First-principles data

When CdBiGaS4 [No. 5] is calculated with SevenNet-0 (machine-learned potential), the volume of the conventional unit cell is 379.4 Å³ and the number of atoms in the cell is 14.
We ran PET-OMat-S (machine-learned potential) on YPt2Pb [No. 194] and found that its volume of the conventional unit cell (Z = 2) is 172.2 Å³.
When W4AuGeC2 [No. 187] is calculated with SevenNet-0 (machine-learned potential), the volume of the conventional unit cell (8 atoms) is 107.6 Å³.
We ran r²SCAN+rVV10 on TlYTe2 [No. 166] and found that its volume of the conventional unit cell (hexagonal axes, 12 atoms) is 409.3 Å³.
When Sr2BiTaO6 [Fm-3m] is calculated with SCAN, the volume of the conventional unit cell (40 atoms) is 613.6 Å³.
We ran DFT-LDA on lautite (CuAsS) and found that its volume of the conventional unit cell (12 atoms) is 220.9 Å³.
When CeTi2Si2 [No. 139] is calculated with DFT (PBE), the volume of the conventional unit cell is 188.4 Å³, the number of formula units Z is 2 and the volume per atom is 18.84 Å³.
We ran r2SCAN meta-GGA on Pd2Cu3Cd4In [No. 123] and found that its volume of the conventional unit cell is 163.0 Å³ and its number of formula units Z is 1.